| formula | symmetry | system | method | cubic anharmonic force as a percentage of the harmonic force at classical thermal displacements | 100 × τ_4ph⁻¹/τ_total⁻¹ for heat-carrying modes | percent of lattice heat conduction due to interband phonon tunneling |
|---|---|---|---|---|---|---|
| MoRu3 | P-6m2 | temp. 600 K | DFT (r2SCAN) | 20 | 20 | 1 |